Calculated properties

Crystal; Space group; Theory; Result
BaRhAl9; P63/mmc; r²SCAN; "interband imaginary permittivity ε″ at 3 eV 18; interband imaginary permittivity ε″ at 5 eV 5.2"
Cu1 S1 Se1; P2₁3, #198; r²SCAN; "interband imaginary permittivity ε″ at 3 eV 8.7; interband imaginary permittivity ε″ at 5 eV 5.8"
Mn2NbGa; P4/mmm; r²SCAN; "interband imaginary permittivity ε″ at 3 eV 20; interband imaginary permittivity ε″ at 5 eV 12"
Ag1 As3 La2 Ni4; P-4m2, #115; r²SCAN; "interband imaginary permittivity ε″ at 3 eV 9.9; interband imaginary permittivity ε″ at 5 eV 7.6"
In2 La5 Rh1; Pbam, #55; r²SCAN; "interband imaginary permittivity ε″ at 3 eV 9.6; interband imaginary permittivity ε″ at 5 eV 6.0"
Ir3 Mg2 Ni1 Si4; P-4m2, #115; r²SCAN; "interband imaginary permittivity ε″ at 0.5 eV 67; interband imaginary permittivity ε″ at 0.75 eV 60; interband imaginary permittivity ε″ at 1 eV 45; interband imaginary permittivity ε″ at 1.25 eV 32; interband imaginary permittivity ε″ at 1.5 eV 27; interband imaginary permittivity ε″ at 2 eV 21"
Al6 Ni5 Ru1; Cmmm, #65; r²SCAN; "interband imaginary permittivity ε″ at 3 eV 9.6; interband imaginary permittivity ε″ at 5 eV 11"
Am2 Mn2 O7; Fd-3m, #227; r2SCAN+U; "interband imaginary permittivity ε″ at 3 eV 3.8; interband imaginary permittivity ε″ at 5 eV 4.4"
Nb5 Ru6 Ta1; Immm, #71; r²SCAN; "interband imaginary permittivity ε″ at 0.5 eV 61; interband imaginary permittivity ε″ at 0.75 eV 38; interband imaginary permittivity ε″ at 1 eV 40; interband imaginary permittivity ε″ at 1.25 eV 39; interband imaginary permittivity ε″ at 1.5 eV 37; interband imaginary permittivity ε″ at 2 eV 34"
Ir4 Sc1 Sn3 Sr2; P-4m2, #115; r²SCAN; "interband imaginary permittivity ε″ at 3 eV 14; interband imaginary permittivity ε″ at 5 eV 6.3"
Sc3P2Te; P63/mmc; r²SCAN; "interband imaginary permittivity ε″ at 0.5 eV 0.08; interband imaginary permittivity ε″ at 0.75 eV 3.4; interband imaginary permittivity ε″ at 1 eV 14; interband imaginary permittivity ε″ at 1.25 eV 22; interband imaginary permittivity ε″ at 1.5 eV 14; interband imaginary permittivity ε″ at 2 eV 7.3"
Ir1 Pt1 Rh1 Ti1; Pmmm, #47; r²SCAN; "interband imaginary permittivity ε″ at 3 eV 35; interband imaginary permittivity ε″ at 5 eV 6.8"
Co1 Pt2 Rh1; Cmmm, #65; r²SCAN; "interband imaginary permittivity ε″ at 3 eV 13; interband imaginary permittivity ε″ at 5 eV 5.5"
Al1 Rh9 V2; P4/mmm, #123; r²SCAN; "interband imaginary permittivity ε″ at 0.5 eV 70; interband imaginary permittivity ε″ at 0.75 eV 68; interband imaginary permittivity ε″ at 1 eV 71; interband imaginary permittivity ε″ at 1.25 eV 71; interband imaginary permittivity ε″ at 1.5 eV 67; interband imaginary permittivity ε″ at 2 eV 59"
Ga1 Ru4 Sc3; P4/mmm, #123; r²SCAN; "interband imaginary permittivity ε″ at 0.5 eV 52; interband imaginary permittivity ε″ at 0.75 eV 30; interband imaginary permittivity ε″ at 1 eV 15; interband imaginary permittivity ε″ at 1.25 eV 9.5; interband imaginary permittivity ε″ at 1.5 eV 9.3; interband imaginary permittivity ε″ at 2 eV 8.7"
Ag1 Ca1 Cu10; Pmmm, #47; r²SCAN; "interband imaginary permittivity ε″ at 0.5 eV 100; interband imaginary permittivity ε″ at 0.75 eV 33; interband imaginary permittivity ε″ at 1 eV 21; interband imaginary permittivity ε″ at 1.25 eV 21; interband imaginary permittivity ε″ at 1.5 eV 20; interband imaginary permittivity ε″ at 2 eV 13"
MgRuGa5; P4/mmm; r²SCAN; "interband imaginary permittivity ε″ at 3 eV 18; interband imaginary permittivity ε″ at 5 eV 8.3"
LaAm3N4; Cmmm; r²SCAN; "interband imaginary permittivity ε″ at 3 eV 8.1; interband imaginary permittivity ε″ at 5 eV 3.4"
Ga3 Ir4 Ti1 Y2; P-4m2, #115; r²SCAN; "interband imaginary permittivity ε″ at 0.5 eV 66; interband imaginary permittivity ε″ at 0.75 eV 41; interband imaginary permittivity ε″ at 1 eV 23; interband imaginary permittivity ε″ at 1.25 eV 27; interband imaginary permittivity ε″ at 1.5 eV 24; interband imaginary permittivity ε″ at 2 eV 18"
Au2 Sr3 Zn4; C2/m, #12; r²SCAN; "interband imaginary permittivity ε″ at 0.5 eV 67; interband imaginary permittivity ε″ at 0.75 eV 29; interband imaginary permittivity ε″ at 1 eV 14; interband imaginary permittivity ε″ at 1.25 eV 12; interband imaginary permittivity ε″ at 1.5 eV 16; interband imaginary permittivity ε″ at 2 eV 9.8"
Mg1 Pd4 Sn3; I4/mmm, #139; r²SCAN; "interband imaginary permittivity ε″ at 0.5 eV 50; interband imaginary permittivity ε″ at 0.75 eV 49; interband imaginary permittivity ε″ at 1 eV 42; interband imaginary permittivity ε″ at 1.25 eV 26; interband imaginary permittivity ε″ at 1.5 eV 18; interband imaginary permittivity ε″ at 2 eV 10"
Ba1 La3; P4/mmm, #123; r²SCAN; "interband imaginary permittivity ε″ at 0.5 eV 65; interband imaginary permittivity ε″ at 0.75 eV 51; interband imaginary permittivity ε″ at 1 eV 42; interband imaginary permittivity ε″ at 1.25 eV 42; interband imaginary permittivity ε″ at 1.5 eV 30; interband imaginary permittivity ε″ at 2 eV 17"
Y2ScZrBi4; P2/m; r2SCAN+rVV10; "interband imaginary permittivity ε″ at 0.5 eV 8.5; interband imaginary permittivity ε″ at 0.75 eV 10; interband imaginary permittivity ε″ at 1 eV 11; interband imaginary permittivity ε″ at 1.25 eV 11; interband imaginary permittivity ε″ at 1.5 eV 13; interband imaginary permittivity ε″ at 2 eV 17"
Ga1 In5 Y2; Pbam, #55; r²SCAN; "interband imaginary permittivity ε″ at 3 eV 11; interband imaginary permittivity ε″ at 5 eV 7.2"